Simulation summary

crystal, space group, system, functional, remark, net magnetic moment [μB/atom]
Zr5InPb3 intermetallic, "P6_3/mcm, #193", -, r2SCAN, -, 0.00
BeTiN2 (beryllium titanium nitride), "P2_1/c, #14", -, r2SCANh, -, 0.00
U3Mn2FeGe3 (uranium manganese iron germanide), "Imm2, #44", -, r2SCAN, the magnetic order is undecided, 0.30
MnMo(BO3)2, "R-3, #148", -, r2SCAN+U, -, 0.30
LuAuS2 (lutetium gold sulfide), "P2_1/c, #14", -, r2SCAN, -, 0.00
Bi3SbBrCl3, "C2/m, #12", -, r2SCAN+rVV10, -, 0.00
Ac4Pd11Au intermetallic, "I4/mmm, #139", -, r2SCAN, -, 0.00
TiMo8Pt, Pmma, -, PBE, -, 0.00
Ho3Ta2B10 (holmium tantalum boride), "C2/m, #12", -, PBE, 4f moments left out, 0.00
Li7Cu5Ta4O16 (lithium copper tantalum oxide), "P2, #3", -, r2SCAN, -, 0.00
scheelite-type rubidium perrhenate, -, -, PBE, -, 0.00
ScZrSb (scandium zirconium antimonide), "I4/mmm, #139", -, r2SCAN, -, 0.00
BaMg2CoH8 (barium magnesium cobalt hydride), "Pmmm, #47", -, r2SCAN+rVV10, -, 0.00
CsAlTi2O6 (cesium aluminum titanium oxide), "Immm, #71", -, r2SCAN, -, 0.00
CoBe2, I4/mmm, -, PBE, -, 0.00
SrLu2O4 (strontium lutetium oxide), "Pnma, #62", -, r2SCANh, -, 0.00
ZnH2C4O6, C2, -, r2SCAN, -, 0.00
KNbO2 (potassium niobium oxide), "P6_3/mmc, #194", -, PBE, -, 0.00
TaWTi2 intermetallic, "F-43m, #216", with the lattice vectors of TaWMo2, r2SCAN, -, 0.51
LiBaCuGe (lithium barium copper germanide), "P2_1/m, #11", -, PBE, -, 0.00
LaBiO2Te, "Pnma, #62", -, r2SCAN+rVV10, -, 0.00
EuBPO5, "P3_121, #152", -, r2SCAN, the magnetic order is undecided, 0.88
HfMo4Sb4 (hafnium molybdenum antimonide), "I4/m, #87", -, r2SCAN, -, 0.00
Li6NI3, "I4/m, #87", -, r2SCAN, -, 0.00